Calculated properties

Nb3Mo (#123) / PBEsol / unit cell volume (Z = 1) 67.25 Å³
Ca4MgCo3S8 (#42) / r²SCAN / unit cell volume (Z = 4) 1272 Å³
KTbCl4 (P4/nbm) / r2SCAN+rVV10 / unit cell volume (Z = 2) 307.0 Å³
zirconium disulphide (ZrS2) (#137) / SevenNet-l3i5 (machine-learned potential) / unit cell volume 128.1 Å³ / number of formula units Z 2 / volume per atom 21.36 Å³
Y4Zr4O5N4I6 (#119) / r2SCAN+rVV10 / unit cell volume 985.3 Å³ / number of formula units Z 2 / volume per atom 21.42 Å³
ZrTiCo2 (#131) / PET-OMat-S (machine-learned potential) / unit cell volume 236.2 Å³ / number of formula units Z 4
Co2TiSi (#225) / OFR2 / unit cell volume (Z = 4) 185.0 Å³
MgZn2N2 (#164) / PBE / unit cell volume 56.36 Å³ / number of formula units Z 1
lithium antimony hexafluoride (LiSbF6) (#84) / PBE / unit cell volume (16 atoms) 277.6 Å³
Ag2FeCuSb2O8 (#81) / PET-OMat-S (machine-learned potential) (remark: doubtful: it relaxed to a cell whose proportions differ from the given one's by over 8%) / unit cell volume (Z = 1) 227.6 Å³
Hf3CN (#160) / r²SCAN / unit cell volume (hexagonal axes) 215.5 Å³ / number of atoms in the cell 15
Sn2BiSbSe5 (#36) / PBEsol / unit cell volume (Z = 4) 1015 Å³
Mn2PdPt5 (#55) / r²SCAN / unit cell volume (16 atoms) 238.6 Å³ / volume per atom 14.91 Å³
TaPd6Al (#123) / TM / unit cell volume 117.7 Å³ / number of atoms in the cell 8 / volume per atom 14.72 Å³
HfTiSi4 (#22) / PET-OMat-S (machine-learned potential) / unit cell volume (24 atoms) 366.5 Å³ / volume per atom 15.27 Å³
KAg4Sb2 (#166) / r²SCAN / unit cell volume (hexagonal axes, Z = 3) 529.2 Å³